Q: What does r²SCAN+rVV10 give for AuNb2Se6 (C2/m)?
A: The PDOS(E_F) of gold 5d orbitals per eV per atom of Au is 0.25, the PDOS(E_F) of niobium 4d orbitals per eV per atom of Nb is 0.50 and the PDOS(E_F) of selenium 4p orbitals per eV per atom of Se is 0.27.

Q: What does r2SCAN give for gadolinium tetraboride (GdB4) (P4/mbm) (remark: metallic, and in good metals electrons carry most of the heat)?
A: The B/G is 1.17, the longitudinal sound velocity v_L is 7.75 km/s, the shear sound velocity is 4.89 km/s, the mean sound speed is 5.39 km/s, the characteristic Debye temperature Θ is 737 K and the minimum lattice thermal conductivity is 2.1 W m⁻¹ K⁻¹.

Q: What does r²SCAN+rVV10 give for NbPo2 (R3m)?
A: The g(E_F) is 0.22 per eV per atom.

Q: What does HSE06+D3 give for A15 V3Ga (Pm-3n)?
A: The enthalpy of formation is -0.4 eV atom⁻¹.

Task: estimate the r2SCAN result for Ca6Ir7Al16 (Fm-3m).
Answer: absorption cross section per unit volume of a small sphere in water from 400 to 700 nm 22 μm²/μm³ and absorption cross section per unit volume of a small sphere in water from 700 to 1350 nm 6.4 μm²/μm³

Task: estimate the r²SCAN+U result for CaMnO3 (Imma).
Answer: density-of-states mass of conduction electrons 1.7 m0, 300 K effective density of conduction-band states N_C 5.8e+19 cm⁻³, energy separation to the next conduction band of the same spin 0.12 eV, hole mass 1.8 m0, hole density-of-states effective mass 4.1 m0 and effective DOS N_v (T = 300 K) 2.1e+20 cm⁻³

Q: What does r2SCAN give for BaCu2 (P6/mmm)?
A: The enthalpy of formation is 0.0 eV atom⁻¹.

Task: estimate the SCAN0 result for ordered Hg0.5Zn0.5Se (R3m).
Answer: theoretical bandgap energy 1.5 eV

Q: What does Boltzmann equation in r²SCAN give for CuGa3As2Te2 (C2) (temperature: 300)?
A: The r2SCAN BTE lattice thermal conductivity at room temperature, averaged over x, y and z is 11.74 W m⁻¹ K⁻¹, the κ_lat along the lowest-conductivity axis (T = 300 K, BTE, r²SCAN) is 11.16 W m⁻¹ K⁻¹, the ratio of maximum to minimum directional lattice thermal conductivity at room temperature from the Boltzmann transport equation with the r2SCAN functional is 1.11, the mean ratio of phonon line width to phonon frequency at room temperature (DFT-BTE, r2SCAN) is 0.93 % and the proportion of κ_L due to wave-like phonon tunnelling at room temperature (Boltzmann equation, r2SCAN) is 0.67 %.

Q: What does LDA give for Rb3OI(11-20) surface (P63/mmc) (film thickness 11.6 Å)?
A: The surface electron affinity is 1.6 eV.

Q: What does r²SCAN+rVV10 give for ZrP2Se6 (R3) (at 300 K)?
A: The median mean free path Λ of thermal energy carriers is 37 nm, the median v_g (heat carriers) is 1.7 km/s and the median lifetime of the phonons responsible for heat conduction is 20 ps.

Q: What does PBEsol give for magnesium acetylide (MgC2) (P42/mnm) (-0.8% (110) biaxial strain)?
A: The cell volume per atom is 12 Å^3/atom.

Task: estimate the r²SCAN with HSE06 band edges result for a vacant Se site (Vac_Se) in Cu2MgSiTeSe3 (Cm) (under growth conditions most conducive to the defect, on the 2a site at (0.89, 0, 0.74)) (remark: further charges may be stable).
Answer: defect formation energy E^f for a mid-gap Fermi level 2.09 eV

Task: estimate the r2SCAN result for β-indium monoselenide.
Answer: one-dimensional root-mean-square displacement of selenium at 0 K 4.5 pm, one-dimensional root-mean-square displacement of selenium at room temperature 12.0 pm, one-dimensional root-mean-square displacement of indium at 0 K 4.3 pm and one-dimensional root-mean-square displacement of indium at room temperature 12.5 pm

Q: What does r²SCAN with spin–orbit coupling give for holes in Ba2Ta2O7 (Cmcm)?
A: The 900 K Seebeck coefficient when doped to 1e+18 carriers per cubic centimeter is 832 uV/K, the 900 K Seebeck coefficient when doped to 1e+19 carriers per cubic centimeter is 633 uV/K, the 900 K Seebeck coefficient when doped to 1e+20 carriers per cubic centimeter is 436 uV/K and the 900 K Seebeck coefficient when doped to 1e+21 carriers per cubic centimeter is 243 uV/K.

Q: What does r²SCAN+rVV10 give for CoRh2Te6 (C2/m)?
A: The C44 is 18.1 GPa, the C55 is 20.5 GPa, the C66 is 34.3 GPa, the C15 is 6.5 GPa, the C25 is 16.9 GPa and the C35 is 18.0 GPa.

Q: What does HSE06 with spin–orbit coupling give for anti-K2NiF4-type Ca4As2O?
A: The intrinsic electrical conductivity in the a direction divided by the relaxation time at 900 K is 5.1e-05 ×10¹⁸ per Ω m s and the undoped electrical conductivity over relaxation time along the c axis at 900 K is 2.1e-05 ×10¹⁸ per Ω m s.

Task: estimate the r2SCAN result for Al at the Zn position (Al_Zn) in YRuZn2 (I4/mmm) (1 out of 16).
Answer: unit cell dimension a 4.056 angstrom, c lattice constant 8.181 angstrom, ⟨d⟩ from the doped site to its 12 NNs 2.860 angstrom and ΔV_atom/V_atom 0.443 %

Q: What does r²SCAN+D3(BJ)-ATM+SOC give for A15 W3Si (Pm-3n)?
A: The cell volume per atom is 15 Å^3/atom.

Task: estimate the r²SCAN+rVV10 result for La3SbSe6 (Cmc21).
Answer: mass density 5.56 g/cm3

Q: What does a dielectric-dependent hybrid with spin–orbit coupling give for a β-AlxIn1−xGaO3 (x = 0.75)/β-Ga2O3 heterostructure (substrate: β-In0.25Ga1.75O3(−201))?
A: The conduction-band edge of the second layer above that of the first layer is -0.545 eV, the theoretical band gap of the first layer is 5.322 eV and the theoretical band gap of the second layer is 4.803 eV.

Q: What does PBEsol give for TiWCSi (R3m) (+1.2% biaxial strain in the (0001) plane)?
A: The density of states within about 0.2 eV of the Fermi energy is 0.715 states/eV per atom, the average Fermi velocity is 3.875 10⁵ m/s, the strain-induced change in total energy is 2.382 meV per atom and the avg. in-plane stress (+ = tension) is 2.610 GPa.

Q: What does r2SCAN give for Hf2TiPd4Sb4 (Pm)?
A: The cell volume per atom is 20 Å^3/atom.

Q: What does r²SCAN+rVV10 give for BaFe2Se3 (Pmc21)?
A: The mean vibrational wavenumber of the Ba sublattice is 64 cm⁻¹, the mean vibrational wavenumber of the Fe sublattice is 197 cm⁻¹ and the mean vibrational wavenumber of the Se sublattice is 136 cm⁻¹.

Q: What does r2SCAN give for PbBiVO5 (P-1)?
A: The static relative permittivity is 25.

Q: What does r²SCAN+rVV10 give for C10H6Br2O (P212121)?
A: The energy above hull (E_hull) is 211 meV per atom, the cohesive energy of the solid is 5.17 eV atom⁻¹ and the mass density is 2.23 g/cm3.

Q: What does r2SCAN give for FePt2Cu2 (C2/m)?
A: The magnetic moment at the Fe site is 3.35 Bohr magnetons, the magnetic moment at the Pt site is 0.26 Bohr magnetons and the magnetic moment at the Cu site is 0.03 Bohr magnetons.

Task: estimate the PBEsol result for PbGe2SSe2 (P-3m1).
Answer: elastic constant C33 102.1 GPa, elastic constant C44 61.78 GPa, Hill-averaged Poisson ratio 0.230, longitudinal wave velocity of the polycrystalline aggregate 4.209 km/s, shear sound speed (polycrystalline) 2.493 km/s and Debye temperature Θ_D from the average sound velocity 290.3 K

Q: What does r²SCAN+rVV10 give for cubic LaMg2(111) grown on hexagonal Na3P(0001) (remark: this method failed a lab check: work of separation)?
A: The work per unit area to separate the interface into two free surfaces is 0.732 J/m2.

Task: estimate the r2SCAN result for Sc3IrPd2 (P4/mmm).
Answer: enthalpy of formation -1.0 eV atom⁻¹

Task: estimate the r2SCAN result for Bi3O4F (C2).
Answer: density-of-states mass of conduction electrons 0.96 m0, 300 K effective density of conduction-band states N_C 2.4e+19 cm⁻³, energy separation between the two lowest conduction bands 0.22 eV, hole mass 2.8 m0, hole density-of-states effective mass 4.6 m0 and effective DOS N_v (T = 300 K) 2.5e+20 cm⁻³

Q: What does PBEsol give for ZrNi2Si2 (I4/mmm)?
A: The enthalpy of formation is -0.9 eV atom⁻¹.